Calculated properties

Crystal	Space group	Method	Remark	Result
Ru₆Sc₂C	Fm3̄m	r2SCAN+rVV10	-	volume of the conventional unit cell 497.5 Å³; number of atoms in the cell 36
ThCoGe2	Cmcm	r²SCAN	-	volume of the conventional unit cell (16 atoms) 300.5 Å³
Hf3ZrO8	P-42m	SevenNet-0 (machine-learned potential)	-	volume of the conventional unit cell 136.6 Å³; number of atoms in the cell 12; volume per atom 11.39 Å³
CoFe₃Hf₄	P4/mmm	HSE06	doubtful: the cell isn't fully relaxed	volume of the conventional unit cell (8 atoms) 127.4 Å³
Zn₆S₃Te₂Se	C2	PET-OMat-S (machine-learned potential)	-	volume of the conventional unit cell (Z = 2) 569.1 Å³
Co3N	P-6m2	r²SCAN	-	volume of the conventional unit cell (4 atoms) 37.37 Å³; volume per atom 9.343 Å³
Hf₂₁Te₈Se₆	Imm2	r2SCAN+rVV10	-	volume of the conventional unit cell (Z = 2) 1610 Å³
SnCsAs	P6₃mc	PBEsol+D3(BJ)	-	volume of the conventional unit cell (6 atoms) 198.6 Å³; volume per atom 33.10 Å³